Crystal & Symmetry & Functional & Result \\
\hline
Y2Pd6Sb3 & P-62m & DFT (r2SCAN) & bulk resistivity times mean free path along the axis where the product is largest 25.8 ×10⁻¹⁶ Ω m² \\
BaIn4 & P-1 & DFT (r2SCAN) & bulk resistivity times mean free path along the axis where the product is largest 48.9 ×10⁻¹⁶ Ω m² \\
Mg2RhBi2 & I41/amd & r2SCAN+rVV10 & bulk resistivity times mean free path along the axis where the product is largest 24.3 ×10⁻¹⁶ Ω m² \\
SrAu6Al & P4/mmm & DFT (r2SCAN) & bulk resistivity times mean free path along the axis where the product is largest 15.7 ×10⁻¹⁶ Ω m² \\
La2NiSi2 & C2/m & DFT (r2SCAN) & bulk resistivity times mean free path along the axis where the product is largest 73.8 ×10⁻¹⁶ Ω m² \\
CrFe2Ni & I4/mmm & DFT (r2SCAN) & bulk resistivity times mean free path along the axis where the product is largest 10.0 ×10⁻¹⁶ Ω m²; transport spin polarisation -9 % \\
Sc3Ag2Sn & Cmmm & DFT (r2SCAN) & bulk resistivity times mean free path along the axis where the product is largest 13.9 ×10⁻¹⁶ Ω m² \\
Ca2MgAg4Ga3 & P-4m2 & DFT (r2SCAN) & bulk resistivity times mean free path along the axis where the product is largest 14.2 ×10⁻¹⁶ Ω m² \\